- In3Sc4N7 in I4/mmm, +1% (001) biaxial strain, out-of-plane dimension fixed: PBEsol hole mass (harmonic mean over directions) 0.498 m_e, energy relative to the unstrained cell 3.078 meV/atom, mean in-plane stress, positive in tension 4.365 GPa
- Li6OTe2 in P-3m1: mBJ hole mass (harmonic mean over directions) 0.558 m_e
- C2H4O2SSe in Pc, -3% strain along [010], no Poisson relaxation: HSE06+D3 (remark: doubtful) hole mass (harmonic mean over directions) 1.570 m_e
- CaTlSbCl6 in P312: TASK hole mass (harmonic mean over directions) 2.049 m_e
- PbCO3 in Pmmn: r2SCAN+rVV10 (remark: doubtful) hole mass (harmonic mean over directions) 2.680 m_e
- ZrAl2BaO6 in P21/c, under biaxial strain of -1.2% in the (001) plane: PBEsol hole mass (harmonic mean over directions) 1.393 m_e, energy relative to the unstrained cell 2.339 meV/atom, mean in-plane stress, positive in tension -2.152 GPa
- PtZrHfSe6 in Cm: r2SCAN+rVV10 hole mass (harmonic mean over directions) 0.487 m_e
- ReBa2AgO6 in Fm-3m: vdW-DF-cx (remark: doubtful) hole mass (harmonic mean over directions) 0.647 m_e
- BiCaO2Br in C2/m: r2SCAN hole mass (harmonic mean over directions) 1.492 m_e
- tetragonal BiOBr, under biaxial strain of -1.5% in the (001) plane: mTASK hole mass (harmonic mean over directions) 1.104 m_e, median energy of the optical transitions 7.349 eV
- C14H8Fe2N6O4S4 in P-1, under 2 GPa: rVV10 hole mass (harmonic mean over directions) 2.432 m_e, largest spin moment on one atom 1.016 μB
- SnGeO4 in Cmmm, +2.4% biaxial strain in the (100) plane, other dimensions held: vdW-DF-C09 (remark: doubtful: the gap is so narrow that the bands may be inverted) hole mass (harmonic mean over directions) 1.453 m_e
- SnLi2I6 in R-3: r2SCAN+D3(BJ) (remark: doubtful) hole mass (harmonic mean over directions) 0.628 m_e
- HgLi2GeS2Se2 in Fmm2, +2% (001) biaxial strain, out-of-plane dimension fixed: LDA (remark: doubtful) hole mass (harmonic mean over directions) 1.094 m_e
- HfSi2GeO8 in Cmmm: PBEsol hole mass (harmonic mean over directions) 1.585 m_e, shear modulus (Hill average) 143.4 GPa, Young's modulus (Hill average) 361.8 GPa, Poisson's ratio (Hill average) 0.262, longitudinal speed of sound in a polycrystal 8.324 km/s
- Na4MgSi2Se6 in C2: PBEsol (remark: doubtful) hole mass (harmonic mean over directions) 1.159 m_e
- YBrClI in P-1: r2SCAN+D3(BJ) hole mass (harmonic mean over directions) 3.669 m_e
- phenanthrene (C14H10): rVV10 hole mass (harmonic mean over directions) 2.050 m_e
- AlGa4As5 in I-4: LDA hole mass (harmonic mean over directions) 0.113 m_e, shear modulus (Hill average) 45.24 GPa, Young's modulus (Hill average) 112.7 GPa, Poisson's ratio (Hill average) 0.245, Vickers hardness (empirical estimate) 6.832 GPa
- C4H10S in P1: LDA hole mass (harmonic mean over directions) 3.911 m_e
- Sc3InYN5 in Imm2: r2SCAN+SOC hole mass (harmonic mean over directions) 0.464 m_e
- TaScN2O in Fmm2: r2SCAN (remark: doubtful) hole mass (harmonic mean over directions) 1.249 m_e
- HgPtS2 in P3m1: PBEsol hole mass (harmonic mean over directions) 0.529 m_e, elastic constant C11 107.2 GPa, elastic constant C12 37.42 GPa, elastic constant C13 12.39 GPa, elastic constant C33 23.52 GPa, elastic constant C44 -1.49 GPa
- Al3GaAs2Sb2 in P-4m2: LDA hole mass (harmonic mean over directions) 0.139 m_e
- HfYNO2 in I212121: PBEsol hole mass (harmonic mean over directions) 0.993 m_e, shear modulus (Hill average) 62.71 GPa, Young's modulus (Hill average) 169.9 GPa, Poisson's ratio (Hill average) 0.355, longitudinal speed of sound in a polycrystal 5.853 km/s
- CaOCl in C2/m: r2SCAN (remark: doubtful: two programs disagree under PBEsol) hole mass (harmonic mean over directions) 7.643 m_e
- SnPb5S3Te3 in P3m1: GLLB-SC hole mass (harmonic mean over directions) 0.183 m_e
- ZnBi2F8 in C2/m: WC hole mass (harmonic mean over directions) 1.528 m_e
- BaFCl in P4/nmm: TPSS hole mass (harmonic mean over directions) 1.562 m_e
- CuCsC2 in P4/mmm: PBEsol (remark: doubtful) hole mass (harmonic mean over directions) 0.778 m_e
- Mg4CaBaP4 in Cmmm: PBEsol (remark: doubtful) hole mass (harmonic mean over directions) 0.461 m_e
- V2MnBaK2O8 in P-3m1, under biaxial strain of +1% in the (11-20) plane: r2SCAN (remark: doubtful) hole mass (harmonic mean over directions) 8.223 m_e